## TiMnAuP in P21/m
r²SCAN+rVV10 results
remark: the magnetic order is undecided
maximum on-site magnetic moment: 4.18 Bohr magnetons
magnetization: 0.45 T
absolute spin polarisation at the Fermi level: 29 %
FM stabilisation energy against the most favourable competing order: 0.0 meV per magnetic atom

## glassy La–O (40 at.% La and 60 at.% O), La-site Hf (HfLa), site-to-site average
hybrid DFT (HSE06) results
remark: this method missed its lab check; a learned potential made the glass; only 2 of 5 sites gave a value
E_t − E_V, vertical transition 0 → +1: 2.65 eV
vertical charge transition level below the CBM, charge 0 to +1: 2.22 eV

## Ge₅SnSe₄Te₂ in No. 25
DFT (r2SCAN) results
cell volume per atom: 24.8 Å^3/atom

## EuAu₂Ge₂ in No. 139
DFT (r2SCAN) results
shear modulus G: 26.3 GPa
E-modulus: 71.4 GPa
Poisson's ratio: 0.36
density ρ: 11 g/cm^3
bulk modulus: 81.9 GPa
universal anisotropy index A^U: 1.5

## Bi₁₂SnO₂₀ in No. 197
r²SCAN shifted to the HSE06 gap+SOC results
threshold energy for direct absorption of 10 per micrometer: 3.74 eV
α_dir(589 nm): 0.00 per μm
ideal solar cell efficiency for a 0.5 μm thick absorber with direct absorption only: 1.2 %

## KErO₂ in No. 166, K vacancy (VK), under the most favorable growth conditions for the defect
r²SCAN with HSE06 band edges results
remark: further charges may be stable
E_form at the VBM (q = +1): 2.10 eV
E_form at the VBM (q = 0): 1.64 eV
E_form at the VBM (q = -1): 2.58 eV

## CsPaH2Br8 in P-1
r²SCAN+rVV10 results
calculated bandgap energy: 2.26 eV

## SrCa₂US₆ in No. 146
r²SCAN+rVV10 results
m* of holes parallel to the (001) plane: 3.9 mₑ
hole mass parallel to the c-axis: 8.8 mₑ

## LaFe₂GeN in No. 63
r²SCAN+SOC results
m_orb(Fe) for M ∥ b: 0.064 Bohr magnetons
Fe orbital moment for magnetization along the a axis: 0.042 Bohr magnetons

## PdGa₂Br₈ in No. 12
r²SCAN+rVV10 results
mean net atomic charge of Pd from Bader analysis: 0.50 e
mean net atomic charge of Ga from Bader analysis: 1.39 e
mean net atomic charge of Br from Bader analysis: -0.41 e

## Ca5Mg in P-6m2
DFT-PBEsol results
cell volume per atom: 37.8 Å^3/atom

## Ag₂CdGeTe₄ in No. 82
r²SCAN+SOC results
remark: The undoped crystal's own electrons and holes change the coefficient by 10 μV/K or more up to 10¹⁸ per cm³ at 300 K, up to 10¹⁹ at 600 K and up to 10²⁰ at 900 K, and the second set's often at heavier doping and lower temperature too. Those values, of which some even have their sign reversed, hang on the gap, and on giving electrons and holes the same relaxation time. r2SCAN usually makes a gap too narrow. HSE06 gives these bands a gap of 0.61 eV
intrinsic σ/τ along the a axis at 300 K: 0.020 ×10¹⁸ per Ω m s
intrinsic σ/τ along the a axis at 600 K: 0.31 ×10¹⁸ per Ω m s
intrinsic σ/τ along the a axis at 900 K: 1.2 ×10¹⁸ per Ω m s
undoped electrical conductivity over relaxation time along the c axis at 300 K: 0.023 ×10¹⁸ per Ω m s
undoped electrical conductivity over relaxation time along the c axis at 600 K: 0.32 ×10¹⁸ per Ω m s
undoped electrical conductivity over relaxation time along the c axis at 900 K: 1.1 ×10¹⁸ per Ω m s

## Rh₂ZrGa in No. 225
DFT (r2SCAN) results
electron occupation of the 4d subshell per rhodium atom: 8.3
barycentre of the filled part of the Rh 4d band referenced to the Fermi energy: -3.28 eV
electron occupation of the 4d subshell per zirconium atom: 2.9
barycentre of the filled part of the Zr 4d band referenced to the Fermi energy: -3.56 eV
electron occupation of the 4s subshell per gallium atom: 1.1
barycentre of the filled part of the Ga 4s band referenced to the Fermi energy: -7.66 eV

## Ti(SeO₃)₂ in No. 146
r²SCAN+rVV10 results
CBM effective mass: 5.00 mₑ

## HgHCl in P1
HSE06+D3(BJ) results
bulk modulus K: 9 GPa

## Mo2RhPd in P4/mmm
DFT (r2SCAN) results
cell volume per atom: 14.7 Å^3/atom

## SnSb₃ in No. 166
r²SCAN+rVV10 results
density of states N(E) averaged over approximately E_F ± 0.2 eV: 0.294 states/eV per atom

## C₇H₅NO₅ in No. 2, under biaxial strain of +1.6% in the (100) plane, other dimensions fixed
r²SCAN+D3(BJ) results
calculated bandgap energy: 2.77 eV

## Nb3ZnC2 in P63/mmc
DFT (r2SCAN) results
Zn-site V_zz: -6.80 ×10²¹ V/m²
η_Q(Zn): 0.00
Zn quadrupolar coupling magnitude: 20.1 MHz
max. NQR freq. (Zn): 6.02 MHz
C-site V_zz: 0.36 ×10²¹ V/m²
η_Q(C): 0.00

## TaAsP in No. 129
hybrid DFT (HSE06) results
density of states N(E) averaged over approximately E_F ± 0.2 eV: 0.309 states/eV per atom

## PbRuF5 in C2/c
DFT (r2SCAN) results
density of states effective mass for electrons: 24 mₑ
N_C (300 K): 3e+21 cm^-3
energy difference from the first conduction band to the next with the same spin: 0.41 eV
m_h*: 6.6 mₑ
density of states effective mass of holes: 15 mₑ
valence band effective density of states N_v at 300 K: 1.4e+21 cm^-3

## VPt₃ in No. 139, fixed VAg₃ cell
DFT (r2SCAN) results
density of states N(E) averaged over approximately E_F ± 0.2 eV: 0.999 states/eV per atom
average electron speed at the Fermi level: 3.223 10⁵ m/s
DOS spin polarization near E_F: 51.73 %
max. atomic spin moment m_s: 1.921 Bohr magnetons
local orbital moment on the most magnetic species: 0.066 Bohr magnetons
experiment: unstrained VPt3 (phase not stated): ordered moment 1 μB (for V, 1.7 K, atomically ordered)

## film of cubic In₂O₃(100) on HfO₂(001) [Pbca]
r²SCAN+rVV10 with HSE06 band edges results
valence band offset of In₂O₃ with respect to HfO₂: 0.75 eV
conduction band offset of In₂O₃ with respect to HfO₂: -2.66 eV

## Sr₂UVS₆ in No. 2
DFT (r2SCAN) results
Sr-site V_zz: -3.49 ×10²¹ V/m²
η_Q(Sr): 0.56
Sr quadrupolar coupling magnitude: 25.7 MHz
max. NQR freq. (Sr): 4.18 MHz
V-site V_zz: 5.43 ×10²¹ V/m²
η_Q(V): 0.85

## Sc₃Mg in No. 123
DFT (r2SCAN) results
imaginary dielectric function ε_2 (interband only) at 3 eV: 9.1
imaginary dielectric function ε_2 (interband only) at 5 eV: 3.0

## CaLa₃Pt₂Si₂ in No. 1
DFT-PBEsol results
cell volume per atom: 24.5 Å^3/atom

## Ir₁₂In₂Si₇ in No. 174
DFT (r2SCAN) results
ε′(633 nm): 4.8
dielectric loss factor ε″ at 633 nm wavelength: 21

## SrNi in Cmcm
DFT (r2SCAN) results
average QTAIM atomic volume of Sr: 22.8 Å^3
average QTAIM atomic volume of Ni: 28.8 Å^3

## IGZO in No. 10, Sn-F pair (Sn_In–Fᵢ), ordered alloy
DFT (r2SCAN) results
remark: Sn_In–F_i(+1) is lower with its parts further apart; the host may rearrange around Sn_In–F_i(+1); Sn_In–F_i can rearrange into a lower defect; F_i can rearrange into a lower defect
complex binding energy (> 0 is attractive) for (Sn_In–Fᵢ)• formed from Sn_In• + Fᵢ×: -0.03 eV

## GdCo₂B₂C in No. 139
DFT (r2SCAN) results
lightness (L*): 80
CIE a*: -1
CIELAB yellow-blue coordinate b*: 1
C*: 2

## SrLaAuTe₂Se in No. 63, holes
HSE06+SOC results
Seebeck coefficient α for a doping density of 1e+18/cm³ at 900 K: 613 uV/K
Seebeck coefficient α for a doping density of 1e+19/cm³ at 900 K: 417 uV/K
Seebeck coefficient α for a doping density of 1e+20/cm³ at 900 K: 232 uV/K
Seebeck coefficient α for a doping density of 1e+21/cm³ at 900 K: 91 uV/K

## CuSiO3 in Pmma
PBEsol+DMFT results
remark: not the ground state
largest paramagnetic-state d-shell local moment at long times: 0.856 Bohr magnetons
max. instantaneous d moment: 0.936 Bohr magnetons